Computed values

- AgCuSc2O4 in P-6m2, at 300 K: DFT (r2SCAN) frequency at which the normalised accumulated lattice thermal conductivity reaches 50% 94 cm^-1, frequency at which the normalised accumulated lattice thermal conductivity reaches 90% 262 cm^-1
- Fe<sub>2</sub>PtNi<sub>9</sub> in P4/mmm: MACE-MPA-0 (machine-learned potential) (remark: without LO-TO splitting) highest phonon wavenumber at q = 0 (without LO–TO splitting) 257 cm^-1
- Mg<sub>2</sub>Pd<sub>2</sub>Au in C2/m: DFT (r2SCAN) ω<sub>p</sub> 6.50 eV, root-mean-square Fermi velocity 8.97 ×10⁵ m/s, ρ<sub>0</sub> × λ 10.8 ×10⁻¹⁶ Ω m², minimum plasma frequency 6.03 eV, Drude plasma energy (maximum over directions) 7.00 eV, product of bulk resistivity and mean free path (ρ<sub>0λ</sub>) along the optimal axis 9.42 ×10⁻¹⁶ Ω m²
- BaCm(PO4)2 in C2/c: DFT (r2SCAN) Ba-site V<sub>zz</sub> -9.43 ×10²¹ V/m², EFG asymmetry (Ba) 0.36, magnitude of the Ba quadrupole coupling constant 53.8 MHz, highest ν<sub>NQR</sub>(Ba) 27.5 MHz, P-site V<sub>zz</sub> -0.77 ×10²¹ V/m², EFG asymmetry (P) 0.95
- CsNiP<sub>3</sub>O<sub>9</sub> in R3: r2SCAN+U in-plane electron effective mass m*<sub>ab</sub> 30 mₑ, electron effective mass along c 24 mₑ
- ilmenite-type LiAsO<sub>3</sub>, calculated at 300 K: DFT (r2SCAN) cubic force at classical thermal amplitudes (% of harmonic) 11, % of heat-carrying phonon scattering from 4ph processes 6, tunnelling contribution as a percentage of thermal conductivity 2
- Pd<sub>4</sub>Au<sub>5</sub> in I4/mmm: DFT (r2SCAN) shear modulus 40.6 GPa, modulus of elasticity in tension 113 GPa, transverse contraction ratio 0.39, volumetric mass density 16 g cm⁻³, bulk modulus 169 GPa, universal anisotropy index A^U 1.2
- CuMnAu<sub>2</sub>O<sub>6</sub> in C2/c: hybrid DFT (HSE06) calculated band gap 1.02 eV
- trigonal Cs2LaCeS4 in P-3m1: r2SCAN+rVV10 shifted to the HSE06 gap refractive index extrapolated to infinite wavelength 2.00, high-frequency dielectric constant 4.00, optical constant n at 589 nm 2.05, zero-frequency electronic birefringence Δn(0) 0.062, birefringence at 589 nm 0.073, Abbe number 25
- CsLiPu2Se4 in Cmcm: r2SCAN+rVV10 shifted to the HSE06 gap index of refraction along a at a wavelength of 589 nm 2.46, refractive index at 589 nm for light polarized along b 2.47, n (E ∥ c, λ = 589 nm) 2.55
- Cd<sub>2</sub>ZnS<sub>3</sub> in Imm2: DFT (r2SCAN) magnetization M 0.00 μB/atom
- rock salt RbH, interstitial H, atomic chemical potentials pinned by the products of host decomposition: r2SCAN+rVV10 with HSE06 band edges ΔH<sub>f</sub> (E<sub>F</sub> = E<sub>VBM</sub> + E<sub>g</sub>/2) 1.09 eV
- Mo<sub>5</sub>Cr<sub>4</sub> in I4/mmm: DFT (r2SCAN) Fermi-level DOS projected onto Mo 4d orbitals (per eV per Mo atom) 0.27, Fermi-level DOS projected onto Cr 3d orbitals (per eV per Cr atom) 0.25
- Sr<sub>3</sub>Mg<sub>2</sub>Cu<sub>2</sub>As<sub>4</sub> in P-3m1, calculated at 600 K: DFT (r2SCAN) frequency at which the normalised accumulated lattice thermal conductivity reaches 50% 60 cm^-1, frequency at which the normalised accumulated lattice thermal conductivity reaches 90% 130 cm^-1
- FeGa2Al6 in P-62m: DFT (r2SCAN) mean Bader basin volume V<sub>Bader</sub> of Fe 27.9 Å^3, mean Bader basin volume V<sub>Bader</sub> of Ga 25.0 Å^3, mean Bader basin volume V<sub>Bader</sub> of Al 10.2 Å^3
- YNbAl in P4/nmm: DFT (r2SCAN) g(E<sub>F</sub>) 0.56 per eV per atom
- MoO(PO<sub>4</sub>) in Pnma: r2SCAN+U m<sub>h</sub>* (∥ b) 3.2 mₑ, hole mass parallel to the c-axis 11 mₑ, a-axis hole mass m<sub>h</sub>,a 16 mₑ
- LaP<sub>5</sub> in P2<sub>1</sub>/m: DFT (r2SCAN) per-atom electron population of the occupied La(5d) states 1.9, centroid of the occupied La 5d PDOS (E<sub>VBM</sub> = 0) -3.27 eV, per-atom electron population of the occupied La(4f) states 0.2, centroid of the occupied La 4f PDOS (E<sub>VBM</sub> = 0) -1.98 eV, per-atom electron population of the occupied P(3p) states 3.5, centroid of the occupied P 3p PDOS (E<sub>VBM</sub> = 0) -4.08 eV
- Mg<sub>3</sub>Au<sub>4</sub>Al in P4/mmm: DFT (r2SCAN) ε″ (interband, 3 eV) 3.5, ε″ (interband, 5 eV) 3.0
- Ti10BSb6 in P-31m: DFT (r2SCAN) small-sphere absorption in water over the 400–700 nm range 15 μm²/μm³, small-sphere absorption in water over the 700–1350 nm range 5.6 μm²/μm³
- K2Sc2Sb2S in I4/mmm: hybrid DFT (HSE06) calculated band gap 0.00 eV
- GaHf3N2 in P63/mmc: DFT (r2SCAN) calculated band gap 0.00 eV
- HfNbAg in P4/nmm: hybrid DFT (HSE06) calculated band gap 0.00 eV
- Pnnm FeSe2(001) on P63/mmc GaSe(0001): r2SCAN+rVV10 interfacial work of separation 0.26 J/m2, d<sub>min</sub> (film–substrate) 3.41 Å, interface dipole potential step ΔV 0.13 eV